DFT results

Crystal; Space group; Theory; Result
FeAu5; P-62m; r2SCAN+SOC; "magnetic anisotropy constant -3.19 MJ/m³; magnetic anisotropy energy -2.0 meV per magnetic atom; spin magnetisation 0.39 T"
Cd₄BeTe₅; I4̄, No. 82; r2SCAN+SOC; "undoped Seebeck coefficient (a, 900 K) -468 μV/K; undoped Seebeck coefficient (c, 900 K) -484 μV/K"
Y3AgGeS7; P63; r2SCAN shifted to the HSE06 gap; "onset of direct absorption at 1 per μm 3.25 eV; calculated onset above band gap 0.30 eV; onset of direct absorption at 10 per μm 3.68 eV; direct absorption at 589 nm 0.00 per μm; efficiency of an ideal solar cell 0.5 μm thick by direct absorption 2.4 %"
PbCu₂(TeO₃)₂Cl₂; P2₁, No. 4; r2SCAN shifted to the HSE06 gap; "refractive index at long wavelengths 2.05; electronic permittivity 4.20; refractive index at 589 nm 2.11; birefringence at long wavelengths 0.036; birefringence at 589 nm 0.042; Abbe number 20"
tetragonal zinc gallium selenide (001)/tetragonal hafnium oxide (001) heterojunction; -; r2SCAN+rVV10 with HSE06 band edges; "valence offset (film less substrate) 3.23 eV; conduction offset (film less substrate) -0.648 eV"
Ca2MnTaO6; P21/c; r2SCAN+U shifted to the HSE06 gap; "refractive index at 589 nm (at 9° from c) 2.18; refractive index at 589 nm (at 47° from a) 2.26; refractive index at 589 nm (at 39° from b) 2.27"
IrAuZn₂; I4/mmm, No. 139; r²SCAN; "permittivity at 633 nm (ε1) -5.6; permittivity at 633 nm (ε2) 17"
NaMgScBr₆; P3̄1c, No. 163; r2SCAN+rVV10 shifted to the HSE06 gap; "refractive index at long wavelengths 1.86; electronic permittivity 3.45; refractive index at 589 nm 1.91; birefringence at long wavelengths 0.019; birefringence at 589 nm 0.021; Abbe number 25"